First-principles data

DFT-r2SCAN predicts that InAl3P2Sb2 (No. 5) has an isotropic aggregate VS of 3.048 km/s and a Debye temperature from elastic wave velocities of 341.6 K.
DFT-PBEsol predicts that MgZn3Se2STe (No. 6) has an isotropic aggregate VS of 2.249 km/s, a Debye temperature from elastic wave velocities of 260.7 K and a hole effective mass (harmonic mean over directions) of 0.270 m_e.